Calculated properties

ordered W0.75Mo0.25Ta2 in Immm by PBEsol+DMFT -> coefficient of the T-linear term in the electronic heat capacity 6.543 mJ/(mol K²)
Sr2B6O11 in P2/c by r2SCAN+rVV10, harmonic, at constant volume -> harmonic vibrational heat capacity at 298 K calculated with r2SCAN 270 J/(mol K)
Ca6Cu6BiSbP4 in Amm2 by r2SCAN, harmonic, at constant volume -> harmonic vibrational heat capacity at 298 K calculated with r2SCAN 421 J/(mol K)
Ba2MgRh in R3m by r2SCAN+rVV10 -> formation energy relative to the convex hull 88 meV per atom, cohesive energy 3.19 eV atom⁻¹, D(E_F) 0.66 per eV per atom, γ_bare 6.28 mJ/(mol K²), density 4.37 g/cm3
TiTaMoRu in P4mm by DFT-r2SCAN -> formation energy relative to the convex hull 91 meV per atom, cohesive energy 6.57 eV atom⁻¹, D(E_F) 0.76 per eV per atom, γ_bare 7.16 mJ/(mol K²), density 11.3 g/cm3, formation energy per atom including spin-orbit coupling -0.431 eV atom⁻¹
Pt2GaSb in P-6m2 by DFT-r2SCAN -> formation energy relative to the convex hull 42 meV per atom, cohesive energy 4.74 eV atom⁻¹, D(E_F) 0.36 per eV per atom, γ_bare 3.36 mJ/(mol K²), density 12.8 g/cm3, formation energy per atom including spin-orbit coupling -0.518 eV atom⁻¹
LuSc3Ti2Co6 in Cm by PBEsol+DMFT -> coefficient of the T-linear term in the electronic heat capacity 39.53 mJ/(mol K²)
Cr2MnFe in Pmmm by DFT-r2SCAN -> formation energy relative to the convex hull 152 meV per atom, cohesive energy 3.56 eV atom⁻¹, D(E_F) 0.63 per eV per atom, γ_bare 5.96 mJ/(mol K²), density 7.21 g/cm3
BaIr2GaSi in P4/nmm by DFT-r2SCAN -> formation energy relative to the convex hull 115 meV per atom, cohesive energy 5.45 eV atom⁻¹, D(E_F) 0.33 per eV per atom, γ_bare 3.90 mJ/(mol K²), density 10.74 g/cm3, formation energy per atom including spin-orbit coupling -0.665 eV atom⁻¹
NbSn3S2Se6 in P3m1 by PBEsol+DMFT -> coefficient of the T-linear term in the electronic heat capacity 10.15 mJ/(mol K²)
TaNiGa in Pnma by r2SCAN, harmonic -> phonon entropy at 298 K calculated with r2SCAN 94.2 J/(mol K), frequency of the top phonon branch at Γ at the r2SCAN level, ignoring LO-TO splitting 301 1/cm, frequency of the most unstable phonon mode from r2SCAN (negative, or 0 if all modes are stable) 0 1/cm, lowest optical phonon frequency ω_opt(Γ) in r2SCAN (< 0 if imaginary) 74 1/cm, average phonon frequency ⟨ω⟩ calculated with r2SCAN 185 1/cm, r2SCAN ZPE 34.3 meV per atom
MgCuAg2 in I4/mmm by DFT-r2SCAN -> formation energy relative to the convex hull 67 meV per atom, cohesive energy 2.89 eV atom⁻¹, D(E_F) 0.28 per eV per atom, γ_bare 2.64 mJ/(mol K²), density 7.89 g/cm3
Mg3Pd12Al in P4/mmm by DFT-r2SCAN -> formation energy relative to the convex hull 20 meV per atom, cohesive energy 4.12 eV atom⁻¹, D(E_F) 0.88 per eV per atom, γ_bare 33.3 mJ/(mol K²), density 9.51 g/cm3
Hf2IrN2 in I4/mmm by r2SCAN, harmonic, at constant volume -> harmonic vibrational heat capacity at 298 K calculated with r2SCAN 100.5 J/(mol K)
TbCuSb2 in P4/nmm by DFT-r2SCAN (remark: 4f levels left out) -> formation energy relative to the convex hull 0.0 meV per atom, D(E_F) 0.30 per eV per atom, γ_bare 2.84 mJ/(mol K²), density 8.47 g/cm3, formation energy per atom including spin-orbit coupling -0.718 eV atom⁻¹
AgPdS4 in P2/c by DFT-r2SCAN -> formation energy relative to the convex hull 82 meV per atom, cohesive energy 3.26 eV atom⁻¹, D(E_F) 0.63 per eV per atom, γ_bare 8.94 mJ/(mol K²), density 4.74 g/cm3
a-As–Se (31 at.% As and 69 at.% Se) by r2SCAN+rVV10 (remark: a learned potential made the glass) -> vibrational entropy S_vib at 300 K 5.14 k_B per atom, zero-point vibrational energy (ZPVE) 25.6 meV per atom
Y2ZrP3 in I4/mmm by DFT-r2SCAN -> formation energy relative to the convex hull 41 meV per atom, cohesive energy 5.74 eV atom⁻¹, D(E_F) 0.25 per eV per atom, γ_bare 3.60 mJ/(mol K²), density 4.72 g/cm3
MgScPtCu in F-43m by DFT-r2SCAN -> lowest zone-centre optic mode frequency (negative when imaginary) 95.06 1/cm, mean linear thermal expansivity at 300 K 13.91 ×10⁻⁶ K⁻¹, thermodynamic Grüneisen parameter γ_th at 300 K 1.979, heat capacity C_p at 300 K 97.56 J/(mol K), entropy at 298.15 K 144.08 J/(mol K)
VGaO2(11-20) slab in R-3m, 5.5 Å film by PBEsol+DMFT -> coefficient of the T-linear term in the electronic heat capacity 3.908 mJ/(mol K²)
BaPdAs in P-6m2, (11-20) surface, 6.5 Å film by PBEsol+DMFT -> coefficient of the T-linear term in the electronic heat capacity 6.123 mJ/(mol K²)
FrHg3F9 in P6/mmm by DFT-r2SCAN -> formation energy relative to the convex hull 27 meV per atom, D(E_F) 0.31 per eV per atom, γ_bare 9.4 mJ/(mol K²), density 6.55 g/cm3, formation energy per atom including spin-orbit coupling -1.621 eV atom⁻¹
La6In2CO in Fm-3m by DFT-r2SCAN -> formation energy relative to the convex hull 0.0 meV per atom, cohesive energy 4.96 eV atom⁻¹, D(E_F) 0.45 per eV per atom, γ_bare 10.7 mJ/(mol K²), density 6.56 g/cm3
SrMgNiF6 in P-31c by r2SCAN+U -> entropy of lattice vibrations at 50 K 17.1 J/(mol K), entropy of lattice vibrations at 100 K 58.5 J/(mol K), entropy of lattice vibrations at 200 K 145.8 J/(mol K), entropy of lattice vibrations at 298 K 216.0 J/(mol K), entropy of lattice vibrations at 600 K 360.0 J/(mol K), entropy of lattice vibrations at 1000 K 471.6 J/(mol K)
TaNb2WC4 in R-3m, R-3m order with 40% unlike pairs by PBEsol+DMFT -> coefficient of the T-linear term in the electronic heat capacity 6.144 mJ/(mol K²)
LiNpAsO in P4/nmm by DFT-r2SCAN -> formation energy relative to the convex hull 0.0 meV per atom, cohesive energy 4.96 eV atom⁻¹, D(E_F) 0.06 per eV per atom, γ_bare 0.52 mJ/(mol K²), density 8.36 g/cm3, formation energy per atom including spin-orbit coupling -2.037 eV atom⁻¹
BiInTe in Pnma by r2SCAN+rVV10, harmonic, at constant volume -> harmonic vibrational heat capacity at 298 K calculated with r2SCAN 73.2 J/(mol K)
ordered InSb0.75As0.25 in P-43m by r2SCAN+rVV10 -> entropy of lattice vibrations at 50 K 16.0 J/(mol K), entropy of lattice vibrations at 100 K 36.8 J/(mol K), entropy of lattice vibrations at 200 K 66.2 J/(mol K), entropy of lattice vibrations at 298 K 85.0 J/(mol K), entropy of lattice vibrations at 600 K 119.2 J/(mol K), entropy of lattice vibrations at 1000 K 144.6 J/(mol K)
VCuZn6 in P4/mmm by PBEsol+DMFT -> coefficient of the T-linear term in the electronic heat capacity 22.408 mJ/(mol K²)
Y3Ag3TeS8 in R-3m by DFT-r2SCAN -> entropy of lattice vibrations at 50 K 111 J/(mol K), entropy of lattice vibrations at 100 K 243 J/(mol K), entropy of lattice vibrations at 200 K 444 J/(mol K), entropy of lattice vibrations at 298 K 580 J/(mol K), entropy of lattice vibrations at 600 K 834 J/(mol K), entropy of lattice vibrations at 1000 K 1023 J/(mol K)
MgZnIn2 in P4/mmm by DFT-r2SCAN -> formation energy relative to the convex hull 88 meV per atom, cohesive energy 2.01 eV atom⁻¹, D(E_F) 0.34 per eV per atom, γ_bare 3.24 mJ/(mol K²), density 6.26 g/cm3
Sc3MgO in Cmmm by DFT-r2SCAN -> formation energy relative to the convex hull 17 meV per atom, cohesive energy 4.63 eV atom⁻¹, D(E_F) 0.57 per eV per atom, γ_bare 6.65 mJ/(mol K²), density 3.19 g/cm3